Crystal & Symmetry & System & Functional & Remark & Result & measured \\
\hline
TiNb2B4 & #71 & - & r2SCAN & - & distance to the convex hull 18 meV per atom; atomization energy per atom 6.99 eV per atom; electronic density of states at the Fermi level N(EF) 0.18 per eV per atom; bare Sommerfeld coefficient 3.01 mJ/(mol K²); ρ 6.45 g/cc & - \\
Ni3Bi2Se2 & R-3m & - & r2SCAN & - & distance to the convex hull 80 meV per atom; atomization energy per atom 3.52 eV per atom; electronic density of states at the Fermi level N(EF) 0.44 per eV per atom; bare Sommerfeld coefficient 7.21 mJ/(mol K²); ρ 9.39 g/cc; formation enthalpy with spin-orbit coupling -0.122 eV per atom & Ni3Bi2Se2 (Bi2Ni3S2 type (parkerite), C2/m): density = 9.21 g/cm³ (single crystal, X-ray density, X-ray diffraction) \\
Ti3Al & Pm-3m & on the lattice of Ti3In & PBEsol+DMFT & - & electronic specific heat coefficient 14.368 mJ/(mol K²) & - \\
Rb2LaOsO6 & Fm-3m & - & r2SCAN & - & distance to the convex hull 11 meV per atom; atomization energy per atom 5.12 eV per atom; electronic density of states at the Fermi level N(EF) 0.38 per eV per atom; bare Sommerfeld coefficient 8.9 mJ/(mol K²); ρ 6.29 g/cc; formation enthalpy with spin-orbit coupling -2.064 eV per atom & - \\
ScPtPdZn & #119 & - & PBEsol+DMFT & - & electronic specific heat coefficient 3.620 mJ/(mol K²) & - \\
Ti3W2Zn & - & thin (110)-oriented layer, about 9 Å thick, with Hf for the outermost Ti & PBEsol+DMFT & - & electronic specific heat coefficient 13.980 mJ/(mol K²) & - \\
ScTi2N2 & Immm & - & PBEsol+DMFT & - & electronic specific heat coefficient 6.940 mJ/(mol K²) & - \\
ruthenium monosilicide (RuSi) & #62 & on the lattice of PtSi & PBEsol+DMFT & - & electronic specific heat coefficient 5.080 mJ/(mol K²) & - \\
YCoAl5 & P4/mmm & - & r2SCAN & - & distance to the convex hull 12 meV per atom; atomization energy per atom 4.28 eV per atom; electronic density of states at the Fermi level N(EF) 0.26 per eV per atom; bare Sommerfeld coefficient 4.20 mJ/(mol K²); ρ 3.93 g/cc & - \\
Au5In3 & #65 & - & r2SCAN & - & distance to the convex hull 103 meV per atom; atomization energy per atom 3.15 eV per atom; electronic density of states at the Fermi level N(EF) 0.35 per eV per atom; bare Sommerfeld coefficient 6.64 mJ/(mol K²); ρ 14.29 g/cc; formation enthalpy with spin-orbit coupling -0.104 eV per atom & - \\
BaCd & #221 & - & r2SCAN & - & distance to the convex hull 0.0 meV per atom; atomization energy per atom 1.90 eV per atom; electronic density of states at the Fermi level N(EF) 0.71 per eV per atom; bare Sommerfeld coefficient 3.34 mJ/(mol K²); ρ 5.45 g/cc & - \\
NbRhAl2 & Cmmm & - & PBEsol+DMFT & - & electronic specific heat coefficient 3.700 mJ/(mol K²) & - \\
HfRu2B2 & #139 & - & PBEsol+DMFT & - & electronic specific heat coefficient 6.780 mJ/(mol K²) & - \\
Cr4RhIr & F-43m & - & r2SCAN & - & distance to the convex hull 219 meV per atom; atomization energy per atom 4.33 eV per atom; electronic density of states at the Fermi level N(EF) 0.54 per eV per atom; bare Sommerfeld coefficient 7.62 mJ/(mol K²); ρ 11.47 g/cc; formation enthalpy with spin-orbit coupling 0.086 eV per atom & - \\
Zr5Mn4Ru & #123 & - & PBEsol+DMFT & - & electronic specific heat coefficient 39.68 mJ/(mol K²) & - \\
Sr2Au2Sb & #12 & - & r²SCAN+rVV10 & - & distance to the convex hull 96 meV per atom; atomization energy per atom 3.72 eV per atom; electronic density of states at the Fermi level N(EF) 0.35 per eV per atom; bare Sommerfeld coefficient 4.10 mJ/(mol K²); ρ 7.98 g/cc; formation enthalpy with spin-orbit coupling -0.856 eV per atom & - \\
AgIn2AsTe2 & #119 & - & r²SCAN, harmonic, at constant volume & - & r2SCAN harmonic phonon heat capacity at 298 K 145.2 J/(mol K) & - \\
ScNbSi & Pnma & double counting: fixed, bands: r2scan, kelvin: 600 & r²SCAN+DMFT at 600 K with a fixed double counting & - & proportion of states on the magnetic ions at the poorer edge of the DMFT band gap, defined as 0 if the gap is absent or set by a broad band 0.00 %; electronic heat capacity coefficient by DMFT 9.03 mJ/(mol K²) & - \\
C18H8N4Se2Te2 & #2 & - & r²SCAN+rVV10 & - & distance to the convex hull 453 meV per atom; atomization energy per atom 5.17 eV per atom; electronic density of states at the Fermi level N(EF) 0.05 per eV per atom; bare Sommerfeld coefficient 4.1 mJ/(mol K²); ρ 2.60 g/cc; formation enthalpy with spin-orbit coupling 0.330 eV per atom & - \\
Ba2Au2Al & C2/m & - & r2SCAN & - & distance to the convex hull 68 meV per atom; atomization energy per atom 3.57 eV per atom; electronic density of states at the Fermi level N(EF) 0.60 per eV per atom; bare Sommerfeld coefficient 7.10 mJ/(mol K²); ρ 7.56 g/cc; formation enthalpy with spin-orbit coupling -0.683 eV per atom & - \\
Sc4CoIr2 & #166 & - & r2SCAN & - & distance to the convex hull 50 meV per atom; atomization energy per atom 5.76 eV per atom; electronic density of states at the Fermi level N(EF) 0.56 per eV per atom; bare Sommerfeld coefficient 9.17 mJ/(mol K²); ρ 8.07 g/cc; formation enthalpy with spin-orbit coupling -0.745 eV per atom & - \\
PaHSe & #187 & - & r2SCAN & - & distance to the convex hull 0.0 meV per atom; atomization energy per atom 4.89 eV per atom; electronic density of states at the Fermi level N(EF) 0.24 per eV per atom; bare Sommerfeld coefficient 1.71 mJ/(mol K²); ρ 9.71 g/cc; formation enthalpy with spin-orbit coupling -1.137 eV per atom & - \\
InSn3 & #11 & - & r2SCAN & - & distance to the convex hull 156 meV per atom; atomization energy per atom 2.89 eV per atom; electronic density of states at the Fermi level N(EF) 0.46 per eV per atom; bare Sommerfeld coefficient 4.36 mJ/(mol K²); ρ 6.86 g/cc; formation enthalpy with spin-orbit coupling 0.159 eV per atom & - \\
Y3Rh2Ge & #63 & - & PET-MAD, harmonic, at constant volume, on a structure that the potential relaxed and DFT didn't & - & harmonic heat capacity at 298 K by a learned potential 144.6 J/(mol K) & - \\
CaAu6In5 & #12 & - & r2SCAN & - & distance to the convex hull 81 meV per atom; atomization energy per atom 3.23 eV per atom; electronic density of states at the Fermi level N(EF) 0.38 per eV per atom; bare Sommerfeld coefficient 10.9 mJ/(mol K²); ρ 11.1 g/cc; formation enthalpy with spin-orbit coupling -0.340 eV per atom & - \\
Zr5MoN6 & #12 & - & r2SCAN & - & distance to the convex hull 65 meV per atom; atomization energy per atom 6.90 eV per atom; electronic density of states at the Fermi level N(EF) 0.40 per eV per atom; bare Sommerfeld coefficient 11.3 mJ/(mol K²); ρ 7.51 g/cc & - \\
HfAl2 & #194 & - & a learned potential, harmonic, at constant volume, without any electrons' part, on a structure that the potential relaxed and DFT didn't & - & harmonic heat capacity at 298 K by a learned potential 66.9 J/(mol K) & - \\
Co2In2SnBi & #8 & - & PBEsol+DMFT & - & electronic specific heat coefficient 15.642 mJ/(mol K²) & - \\
Mn5Pd6Au & #71 & - & r2SCAN & - & distance to the convex hull 0.0 meV per atom; atomization energy per atom 4.20 eV per atom; electronic density of states at the Fermi level N(EF) 0.18 per eV per atom; bare Sommerfeld coefficient 5.2 mJ/(mol K²); ρ 10.24 g/cc; formation enthalpy with spin-orbit coupling -0.514 eV per atom & - \\
glassy Si0.75Zr0.25ON0.667 & - & - & r²SCAN+rVV10 & a learned potential made the glass & vibrational entropy at 300 K 1.66 k_B per atom; zero-point vibrational energy (ZPVE) 98.1 meV per atom & - \\
glassy 70.3HfO2–9.9Al2O3–19.8ZrO2 (mol%) & - & - & r²SCAN+rVV10 & a learned potential made the glass & vibrational entropy at 300 K 2.27 k_B per atom; zero-point vibrational energy (ZPVE) 71.3 meV per atom & - \\
Sr3Al2Ge3 & #63 & - & r2SCAN & - & distance to the convex hull 30 meV per atom; atomization energy per atom 3.59 eV per atom; electronic density of states at the Fermi level N(EF) 0.09 per eV per atom; bare Sommerfeld coefficient 1.68 mJ/(mol K²); ρ 4.30 g/cc & - \\